Computed values

compound, space group, method, result
C12H15ClN2O2S, No. 2, r²SCAN+rVV10, elastic constant (C11) 20.6 GPa; elastic constant (C12) 9.6 GPa; elastic constant (C13) 10.7 GPa; elastic constant (C22) 21.0 GPa; elastic constant (C23) 11.0 GPa; elastic constant (C33) 25.5 GPa
CaAgAl, Imma, r2SCAN, elastic constant (C44) 40.3 GPa; elastic constant (C55) 42.5 GPa; elastic constant (C66) 31.8 GPa
La2O6RhSc, No. 14, r2SCAN, elastic constant (C44) 74.6 GPa; elastic constant (C55) 62.0 GPa; elastic constant (C66) 108 GPa; elastic constant (C15) -6.9 GPa; elastic constant (C25) -8.6 GPa; elastic constant (C35) 10.2 GPa
MnO2Rb, No. 2, r²SCAN+U, elastic constant (C11) 99.9 GPa; elastic constant (C12) 32.8 GPa; elastic constant (C13) 21.0 GPa; elastic constant (C22) 58.4 GPa; elastic constant (C23) 31.2 GPa; elastic constant (C33) 194 GPa
KLaS4Si, No. 4, r²SCAN+rVV10, elastic constant (C46) -1.2 GPa
PrPt, No. 62, r2SCAN, elastic constant (C44) 38.9 GPa; elastic constant (C55) 27.8 GPa; elastic constant (C66) 37.8 GPa
CuMg2O3, C2/m, r2SCAN, elastic constant (C11) 348 GPa; elastic constant (C12) 122 GPa; elastic constant (C13) 82.6 GPa; elastic constant (C22) 332 GPa; elastic constant (C23) 104 GPa; elastic constant (C33) 223 GPa
B4MoNi2, No. 71, r2SCAN, elastic constant (C44) 98.0 GPa; elastic constant (C55) 67.7 GPa; elastic constant (C66) 166 GPa
BiCuS2, No. 6, r2SCAN, elastic constant (C46) 9.0 GPa
NbO8Ti3, No. 12, r²SCAN+U, elastic constant (C46) -12.2 GPa
SrAl2O4 (strontium aluminate), No. 5, r2SCAN, elastic constant (C44) 50.9 GPa; elastic constant (C55) 60.3 GPa; elastic constant (C66) 43.3 GPa; elastic constant (C15) 20.8 GPa; elastic constant (C25) 1.8 GPa; elastic constant (C35) 9.7 GPa
ThP7 (thorium heptaphosphide), No. 19, r2SCAN, elastic constant (C11) 144 GPa; elastic constant (C12) 47.7 GPa; elastic constant (C13) 51.0 GPa; elastic constant (C22) 161 GPa; elastic constant (C23) 32.3 GPa; elastic constant (C33) 207 GPa
Al2Sb4Sr3, No. 15, r²SCAN+rVV10, elastic constant (C11) 77.9 GPa; elastic constant (C12) 20.3 GPa; elastic constant (C13) 26.1 GPa; elastic constant (C22) 93.2 GPa; elastic constant (C23) 19.5 GPa; elastic constant (C33) 60.9 GPa
CS5Y6, No. 12, r2SCAN, elastic constant (C44) 80.4 GPa; elastic constant (C55) 81.7 GPa; elastic constant (C66) 65.4 GPa; elastic constant (C15) -23.0 GPa; elastic constant (C25) 23.5 GPa; elastic constant (C35) 1.0 GPa
Cu2La2O2STe, No. 99, r2SCAN, elastic constant (C11) 167 GPa; elastic constant (C12) 42.9 GPa; elastic constant (C13) 55.4 GPa; elastic constant (C33) 100 GPa; elastic constant (C44) 24.6 GPa; elastic constant (C66) 40.2 GPa
BaInPt, No. 12, r2SCAN, elastic constant (C44) 18.7 GPa; elastic constant (C55) 14.5 GPa; elastic constant (C66) 30.3 GPa; elastic constant (C15) 6.2 GPa; elastic constant (C25) 8.4 GPa; elastic constant (C35) -10.7 GPa
K3MoCl6, P21/c, r²SCAN+U+rVV10, elastic constant (C44) 12.9 GPa; elastic constant (C55) 10.6 GPa; elastic constant (C66) 10.2 GPa; elastic constant (C15) -0.5 GPa; elastic constant (C25) -0.3 GPa; elastic constant (C35) 0.0 GPa
K2MnO7P2, No. 14, r²SCAN+U, elastic constant (C44) 24.6 GPa; elastic constant (C55) 23.8 GPa; elastic constant (C66) 36.1 GPa; elastic constant (C15) -0.9 GPa; elastic constant (C25) -4.8 GPa; elastic constant (C35) -3.2 GPa
As3Ga4P, No. 215, r2SCAN, elastic constant (C11) 123 GPa; elastic constant (C12) 52.8 GPa; elastic constant (C44) 63.3 GPa
C3H10Br3NSn, P21, r²SCAN+rVV10, elastic constant (C11) 18.7 GPa; elastic constant (C12) 5.8 GPa; elastic constant (C13) 9.2 GPa; elastic constant (C22) 18.0 GPa; elastic constant (C23) 7.4 GPa; elastic constant (C33) 16.4 GPa
In2Y, No. 65, r2SCAN, elastic constant (C11) 106 GPa; elastic constant (C12) 37.4 GPa; elastic constant (C13) 38.7 GPa; elastic constant (C22) 98.1 GPa; elastic constant (C23) 41.3 GPa; elastic constant (C33) 103 GPa
O6RuY2, No. 14, r2SCAN, elastic constant (C46) 2.8 GPa
CN2Ti4, No. 63, r2SCAN, elastic constant (C11) 496 GPa; elastic constant (C12) 138 GPa; elastic constant (C13) 118 GPa; elastic constant (C22) 446 GPa; elastic constant (C23) 172 GPa; elastic constant (C33) 454 GPa
O6ScTaZr, No. 102, r2SCAN, elastic constant (C11) 270 GPa; elastic constant (C12) 186 GPa; elastic constant (C13) 145 GPa; elastic constant (C33) 461 GPa; elastic constant (C44) 98.9 GPa; elastic constant (C66) 203 GPa